| crystal | symmetry | method | remark | result |
|---|---|---|---|---|
| FeBiSbF8 | Cm | PBEsol | another spin order may be lower | magnetic moment 4.00 μB per formula unit |
| CrVO4-type InVO4 | - | r2SCAN | - | total magnetic moment 0.00 μB per formula unit |
| Sc2ZrCo | Pnma | PBEsol | - | total spin moment per formula unit 0.00 μB |
| SrNi2P2 | I4/mmm | r2SCAN | - | total spin moment 0.00 μB per formula unit |
| CoTiO3 | R-3 | PBE0 | other calculations of this phase find no net moment | magnetic moment 3.0 μB/formula unit |
| NaCrBr3 | R3c | r2SCAN+rVV10 | - | total magnetic moment per formula unit 4.0 μ_B |
| Ti2Al7C | R-3m | r2SCAN | - | total magnetic moment per formula unit 0.00 μ_B |
| Mg3NiSi2O8 | Pmc21 | r2SCAN | another spin order may be lower | magnetic moment 2.02 μB per formula unit |
| V5Ge3 | I4/mcm | RPBE | - | total magnetic moment per formula unit 0.00 μ_B |
| CaAlGe | P-6m2 | PBEsol | - | magnetic moment per formula unit 0.00 μB |
| Cs2NbO2N | Pnma | r2SCAN+rVV10 | - | total magnetic moment 0.00 μB/formula unit |
| AgScS2 | Pnma | r2SCAN | - | total spin moment 0.00 μB/formula unit |
| Ni20Pt9 | P-3 | r2SCAN | the magnetic order is undecided | magnetic moment 17.04 μB per formula unit |
| Ba5In3HfTa3O18 | C2/m | r2SCAN | - | net magnetic moment 0.00 μB/formula unit |
| GdLuCu2Ge2 | P3m1 | r2SCAN | - | M_tot 0.00 μB per formula unit |
| Y2PdMn3In4 | P-4m2 | AM05 | another spin order may be lower | net moment per formula unit 11.12 μB |
| Rh2UO6 | P42/mnm | HSE06 | - | magnetic moment 0.00 μB/formula unit |
| Ta2SbO7 | P1 | r2SCAN+rVV10 | - | total magnetic moment per formula unit 0.00 μB |
| TlSrOBr | P21/m | r2SCAN+rVV10 | - | magnetic moment 0.00 μB/formula unit |
| Mg2Pd6Pt | P42/mnm | r2SCAN | the magnetic order is undecided | total spin moment 0.51 μB per formula unit |
| Be4P2Se | I-4m2 | r2SCANh | - | magnetic moment 0.00 μB/formula unit |
| YSbO4 | P2/c | r2SCAN | - | magnetic moment 0.00 μB/formula unit |
| Sc8PdAg2 | C2/m | r2SCAN | - | net magnetic moment 0.00 μB/formula unit |
| Mn2Ge5O12 | P-1 | r2SCAN+U+rVV10 | - | net magnetic moment 0.00 μB per formula unit |
| NaBiS2 | C2/c | rev-vdW-DF2 | - | total magnetic moment per formula unit 0.00 μ_B |
| HfTiCN | R3m | PBEsol | - | total spin moment per formula unit 0.00 μB |
| Ni2Cu | P-3m1 | PBEsol+SOC | - | total spin moment per formula unit 0.87 μB |
| LaCoO3 | R-3c | PBEsol | - | magnetic moment 0.00 μB per formula unit |
| Be2SiS2Cl4 | Ibam | r2SCAN | - | total spin moment per formula unit 0.00 μB |
| chalcopyrite AgFeSe2 | I-42d | optB86b-vdW | in its own antiferromagnetic order | M_tot 0.00 μB per formula unit |
| KMnSe2 | I-4m2 | TM | - | magnetic moment per formula unit 4.00 μB |
| LaMn2Al10 | Cmcm | r2SCAN | - | M_tot 0.00 μB per formula unit |